Computed values

According to PBEsol, Mn5Mo2 (space group I4/mmm) (remark: doubtful; another spin order may be lower) has a total magnetic moment per formula unit of 5.25 μB.
According to r²SCAN, orthorhombic W$_{2}$CoIr$_{5}$ (space group Amm2) has a total magnetic moment per formula unit of 0.00 μB.
According to r²SCAN+U, HgFe16Ge7O32 (space group Cm) (remark: the magnetic order is undecided) has a total magnetic moment per formula unit of 0.00 μB.
At the r²SCAN level, rhombohedral TbTlSe$_{2}$ (space group R-3m) (remark: other calculations of this phase find no net moment) shows a total magnetic moment per formula unit of 6.00 μB.
At the r²SCAN+rVV10 level, ThSnAs (space group P4/nmm) shows a total magnetic moment per formula unit of 0.00 μB.
According to r²SCAN, rhombohedral CuGePS (space group R3m) has a total magnetic moment per formula unit of 0.00 μB.
According to LDA+U, trigonal Sr$_{2}$LaFe$_{3}$O$_{9}$ (space group P-3m1) (remark: other calculations of this phase find no net moment) has a total magnetic moment per formula unit of 13.00 μB.
According to r²SCAN+D4, BiMoO4Cl (space group C2/m) has a total magnetic moment per formula unit of 0.00 μB.
According to TM, orthorhombic V$_{2}$FePt$_{5}$ (space group Cmmm) (remark: doubtful; another spin order may be lower) has a total magnetic moment per formula unit of 1.48 μB.
According to r²SCAN, BaGd7Sc7HfO16 (space group Cm) (remark: the magnetic order is undecided) has a total magnetic moment per formula unit of 7.00 μB.
According to r²SCAN, Ba3(BO3)2 (space group R-3c) has a total magnetic moment per formula unit of 0.00 μB.
According to r²SCAN, Sr2NiRh4Sn3 (space group P-4m2) has a total magnetic moment per formula unit of 0.00 μB.